Computed values

Task: estimate the the study of adsorption in HSE06 (starting from r²SCAN's structures) result for a trigonal Co2GaGe2(0001) slab (P-3m1).
Answer: adsorption energy of H by HSE06 -0.051 eV, adsorption energy of CO by HSE06 -1.24 eV and adsorption energy of H less that of CO by HSE06 1.19 eV